DFT results

Task: estimate the AM05 result for Ag substituting for Sr (Ag_Sr) in tetragonal SrHfO3 (I4/mcm, No. 140) (site fraction 1/6) (remark: doubtful: the moment doesn't fit the electron count, so bands are partly filled on this k-mesh).
Answer: cell spin magnetic moment 0.900 μ_B and maximum site-projected spin moment 0.139 μ_B